Computed values

formula	symmetry	case	method	remark	result
Zr3Al2O	P4/mbm	(310) surface	r²SCAN	-	WF 3.71 eV
Ti3O2	R-3c, No. 167	-	r²SCAN	-	calculated electronic band gap 0.00 eV
AuLa3SiS7	P63, No. 173	(10-10) slab, outermost layer S, subsurface S and La	r²SCAN	-	scalar surface stress ½ Tr f (positive if tensile) 0.4 N/m
YZr5N4	C2/m	-	r²SCAN	-	Y 4d partial density of states at the Fermi level per eV per Y atom 0.19; Zr 4d partial density of states at the Fermi level per eV per Zr atom 0.61; N 2p partial density of states at the Fermi level per eV per N atom 0.077
amorphous AlN	-	interstitial N, mean over sites	r²SCAN	the same calculation in HSE06 failed its lab check in oxides; a learned potential made the glass	(+1/0) donor level above the valence band 0.37 eV; (0/-1) acceptor level above the valence band 0.59 eV; (-1/-2) double acceptor level above the valence band 2.11 eV; (-2/-3) triple acceptor level above the valence band 1.62 eV; (+1/-1) transition level above the valence band 0.48 eV; (-1/-3) transition level above the valence band 1.87 eV
Ti3Bi6TeO18	P1, No. 1	-	r²SCAN	-	C11 197 GPa; C12 28.2 GPa; C13 57.1 GPa; C22 176 GPa; C23 45.7 GPa; C33 102 GPa
CrTi2CN2	I4mm, No. 107	neutral vacant Cr site, pure-element reservoirs, 30-atom supercell	MACE-MPA-0 (machine-learned potential)	not the ground state	defect formation energy 1.82 eV
InHCl	I4/mmm, No. 139	at 4 GPa	evGW@r²SCAN	-	calculated minimum direct band gap 4.332 eV
BiNd2	I4/mmm, No. 139	-	r²SCAN+rVV10	4f moments left out	magnetization M 0.26 μ_B/atom
TiNbO4	Cm	-	r²SCAN	-	calculated electronic band gap 0.00 eV
ternary skutterudite Ge3Ir2S3	R-3	As on S's site, site 18f at 0.05 0.6 0.1, in the growth that favours it most	r²SCAN with HSE06 band edges	-	formation energy at the VBM for charge state 0 0.51 eV; formation energy at the VBM for charge state -1 0.52 eV
Sn2ZnZr8	C2/m, No. 12	-	r²SCAN	-	ρλ product along the least favorable axis 22.2 ×10⁻¹⁶ Ω m²; current spin polarisation P -1 %
K2FCl	R-3m, No. 166	-	HSE06	-	heat of formation -2.39 eV/atom
Ni5CrAs	P4/mmm, No. 123	-	r²SCAN	-	heat of formation -0.06 eV/atom
AlKP2O7	P21/c, No. 14	-	r²SCAN	-	heat of formation -2.72 eV/atom
Al4Au3PdCa2	P-4m2, No. 115	-	r²SCAN	-	ρλ product along the least favorable axis 28.6 ×10⁻¹⁶ Ω m²